Simulation summary

| Compound | Space group | Method | Result |
|---|---|---|---|
| KAgBrI | R3m | DFT (LDA) | unit cell volume (hexagonal axes, Z = 3) 351.3 Å³; volume per atom 29.28 Å³ |
| CuMg2As2O8 | P-1 | MACE-MPA-0 (machine-learned potential) | unit cell volume (Z = 1) 164.9 Å³; volume per atom 12.68 Å³ |